DFT results

| formula | symmetry | functional | computed Kane energy E<sub>P</sub> of the lowest direct interband transition [eV] |
|---|---|---|---|
| pyrochlore Y2Ge2O7 | Fd-3m | r2SCAN | 0.00 |